Compound	Symmetry	Functional	Average volume per atom [Å³/atom]
Ta3Nb	Fm-3m	r2SCAN+rVV10	17.9
PbGe11	C222	SevenNet-0 (machine-learned potential)	25.6